DFT results

When trigonal Mg2PdAl6 (space group No. 164) is calculated with r2SCAN, the unscreened plasma energy of free electrons is 5.75 eV, the least unscreened plasma energy over polarisations is 5.16 eV, the lowest plasmon is 14.91 eV, the plasmonic quality −ε1/ε2 at 633 nm is 0.58, the sunlight absorbed by an opaque piece is 27 % and the daylight through a 10 nm film is 14 %.

We ran MS0 on monoclinic MgCdAgInS4 (space group No. 8) (sheared by +3.6% between the [001] and [010] axes) and found that its median energy of the optical transitions is 6.207 eV.

When tetragonal Cu2CdO4 (space group No. 88) is calculated with r2SCAN, the rms displacement along one axis at 298 K (Cu) is 0.066 Å, the rms displacement along one axis at 298 K (Cd) is 0.078 Å and the rms displacement along one axis at 298 K (O) is 0.081 Å.

When Ag2MnSe3 (space group C2/c) is calculated with r2SCAN, the formation energy is -0.33 eV/atom.

We ran PET-OMat-S (machine-learned potential) on hexagonal Mo2BGe (space group No. 194) and found that its lowest optical phonon at the zone centre (negative if imaginary) is 93.85 cm⁻¹.

We ran r2SCAN on Sn-119 Mossbauer data on tetragonal Ca2Au3Ga4Sn (space group No. 115) and found that its isomer shift against CaSnO3 or SnO2 (Sn) is 1.97 mm/s, its quadrupole splitting (Sn) is 0.97 mm/s, its field gradient Vzz (Sn) is -11.7 ×10²¹ V/m² and its field gradient's asymmetry (Sn) is 0.00.

We ran HSE06 on BeCd4S5 (space group I-4) (+2.25% biaxial strain in the (001) plane, other dimensions held) and found that its electron effective mass is 0.19 m_e.

We ran HLE17 on monoclinic SbB3N4 (space group No. 8) (remark: doubtful: the gap is so narrow that the bands may be inverted) and found that its electron effective mass is 0.65 m_e.

We ran r2SCAN+rVV10 on tetragonal Rb2TlVSe4 (space group No. 121) and found that its band centre from the valence band top (filled shells, V 3d) is -1.66 eV, its electrons per atom (filled shells, Se 4p) is 4.7 and its band centre from the valence band top (filled shells, Se 4p) is -1.44 eV.

Experimentally, Cu on Al2O3 (α) has a work of adhesion of 0.475 J/m² (solid metal, hydrogen atmosphere, high temperature, contact angle). We ran r2SCAN+rVV10 on the Cu(001)/corundum-structured Al2O3(01−12) interface (remark: this method failed a lab check: a work of adhesion's change between two substrates) and found that its work of separation is 1.16 J/m², its work of adhesion (at most twice the metal's surface energy) is 1.16 J/m² and its contact angle is 115 degrees.

We ran HSE06 on tetragonal K2MgSnTe4 (space group No. 121) and found that its theoretical least direct gap is 1.78 eV, its theoretical band gap with spin-orbit coupling is 1.47 eV and its theoretical least direct gap with spin-orbit coupling is 1.77 eV.

We ran PBEsol on trigonal GaAl2PAs2 (space group No. 156) (under an applied pressure of 2 GPa) and found that its lowest optical phonon at the zone centre (negative if imaginary) is 57.35 cm⁻¹, its mean lattice thermal conductivity at 300 K is 30.45 W/(m K), its lattice thermal conductivity across the c axis at 300 K is 34.23 W/(m K), its lattice thermal conductivity along the c axis at 300 K is 22.89 W/(m K) and its mean lattice thermal conductivity at 300 K with a single isotope of each element is 30.75 W/(m K).

We ran r2SCAN, intrinsic part, bands filled at 300 K on orthorhombic YPo3 (space group No. 63) and found that its spin Hall conductivity in r2SCAN is 265 ħ/e S/cm and its spin Hall conductivity in r2SCAN with the spin along its own flow is 130 ħ/e S/cm.

When Sn on K's site in K3PaSn2S6 (space group C2/m) (site 4g at 0 0.32 0) is calculated with HSE06 (remark: further charges may be stable), the transition level above valence band (+1/0) is 1.25 eV and the transition level below conduction band (+1/0) is 0.81 eV.

When orthorhombic BaBiO2Cl (space group No. 63) (600 K) is calculated with r2SCAN, the frequency below which heat is carried (50%) is 48 cm-1 and the frequency below which heat is carried (90%) is 344 cm-1.

When triclinic C22H24N2O6 (space group No. 2) is calculated with r2SCAN+rVV10, the elastic constant (C45) is -2.1 GPa, the elastic constant (C46) is 1.8 GPa and the elastic constant (C56) is 1.3 GPa.